- a-SiO2/largely crystalline HfO2 with a dipole layer of mixed oxide, 50% Dy plus 50% W: r2SCAN (remark: a learned potential made the glass) change in threshold voltage -0.297 V, change in thickness on adding the layer 3.416 angstrom, excess energy per cation over the crystalline oxide -0.169 eV
- a-SiO2/largely crystalline HfO2 with a dipole layer of mixed oxide, 50% La plus 50% Sr: r2SCAN (remark: a learned potential made the glass) change in threshold voltage -0.976 V, change in thickness on adding the layer 2.746 angstrom, excess energy per cation over the crystalline oxide -0.782 eV
- a-SiO2/largely crystalline HfO2 with a dipole layer of mixed oxide, 50% Ca plus 50% V: r2SCAN (remark: a learned potential made the glass) change in threshold voltage -0.454 V, change in thickness on adding the layer 2.824 angstrom, excess energy per cation over the crystalline oxide -0.613 eV
- amorphous SiO2/largely crystalline HfO2 with an oxide layer of 50% Al and 50% Ra: r2SCAN (remark: a learned potential made the glass) change in threshold voltage -0.494 V, change in thickness on adding the layer 2.885 angstrom, excess energy per cation over the crystalline oxide -0.687 eV
- a-SiO2/largely crystalline HfO2 with a dipole layer of mixed oxide, 50% Ge plus 50% Nb: r2SCAN (remark: a learned potential made the glass) change in threshold voltage -0.135 V, change in thickness on adding the layer 3.091 angstrom, excess energy per cation over the crystalline oxide 0.145 eV